monoclinic Ti8GeBi2 in C2/m, no. 12
functional: r²SCAN
resistivity times mean free path along worst axis: 53.6 ×10⁻¹⁶ Ω m²
spin polarisation of current: -11 %

hexagonal MnFe3 in P63/mmc, no. 194
functional: r²SCAN
resistivity times mean free path along worst axis: 19.4 ×10⁻¹⁶ Ω m²
spin polarisation of current: -7 %

hexagonal Zr10Bi3Sb3 in P-62m, no. 189
functional: r²SCAN
resistivity times mean free path along worst axis: 70.0 ×10⁻¹⁶ Ω m²

Sc5ZrPd4 in P4/mmm
functional: r²SCAN
resistivity times mean free path along worst axis: 21.5 ×10⁻¹⁶ Ω m²

tetragonal NbRh3Al2 in P4/mmm, no. 123
functional: r²SCAN
resistivity times mean free path along worst axis: 15.4 ×10⁻¹⁶ Ω m²

orthorhombic ScAg6Al6 in Immm, no. 71
functional: r²SCAN
resistivity times mean free path along worst axis: 27.1 ×10⁻¹⁶ Ω m²

orthorhombic CuGa4 in Cmmm, no. 65
functional: r²SCAN
resistivity times mean free path along worst axis: 9.24 ×10⁻¹⁶ Ω m²

tetragonal NbVAl6 in P4/mmm, no. 123
functional: r²SCAN
resistivity times mean free path along worst axis: 98.3 ×10⁻¹⁶ Ω m²

rhombohedral CuInTe2 (copper indium ditelluride) in R3m, no. 160
functional: r2SCAN+rVV10
resistivity times mean free path along worst axis: 324 ×10⁻¹⁶ Ω m²

ScMg3Pd12 in P4/mmm
functional: r²SCAN
resistivity times mean free path along worst axis: 14.0 ×10⁻¹⁶ Ω m²

tetragonal TiCrNi14 in P4/mmm, no. 123
functional: r²SCAN
resistivity times mean free path along worst axis: 15.9 ×10⁻¹⁶ Ω m²
spin polarisation of current: 18 %

tetragonal Ca2AgSn5 in I-42m, no. 121
functional: r²SCAN
resistivity times mean free path along worst axis: 25.6 ×10⁻¹⁶ Ω m²

monoclinic PdPtSe4 in P2/m, no. 10
functional: r2SCAN+rVV10
resistivity times mean free path along worst axis: 33.8 ×10⁻¹⁶ Ω m²

MgRuP in Pnma
functional: r²SCAN
resistivity times mean free path along worst axis: 25.6 ×10⁻¹⁶ Ω m²

orthorhombic MnFe14Ga in Cmmm, no. 65
functional: r²SCAN
resistivity times mean free path along worst axis: 13.9 ×10⁻¹⁶ Ω m²
spin polarisation of current: 63 %

rhombohedral ScCoNi2Ga4 in R-3m, no. 166
functional: r²SCAN
resistivity times mean free path along worst axis: 35.6 ×10⁻¹⁶ Ω m²
spin polarisation of current: 37 %

monoclinic NiCu5 in Cm, no. 8
functional: r²SCAN
resistivity times mean free path along worst axis: 8.71 ×10⁻¹⁶ Ω m²

MgNi2Bi4 in Cmcm
functional: r2SCAN+rVV10
resistivity times mean free path along worst axis: 35.2 ×10⁻¹⁶ Ω m²

orthorhombic TiNbPtAl in Pmmm, no. 47
functional: r²SCAN
resistivity times mean free path along worst axis: 14.3 ×10⁻¹⁶ Ω m²

orthorhombic Lu3BC3 in Cmcm, no. 63
functional: r²SCAN
resistivity times mean free path along worst axis: 55.1 ×10⁻¹⁶ Ω m²

orthorhombic PdAuBi in Cmcm, no. 63
functional: r²SCAN
resistivity times mean free path along worst axis: 18.6 ×10⁻¹⁶ Ω m²

monoclinic Sr2MgAg2 in C2/c, no. 15
functional: r²SCAN
resistivity times mean free path along worst axis: 23.8 ×10⁻¹⁶ Ω m²

orthorhombic LiEu2Ge3 in Pnnm, no. 58
functional: r²SCAN
resistivity times mean free path along worst axis: 846 ×10⁻¹⁶ Ω m²

orthorhombic NbVAu in Fmm2, no. 42
functional: r²SCAN
resistivity times mean free path along worst axis: 18.3 ×10⁻¹⁶ Ω m²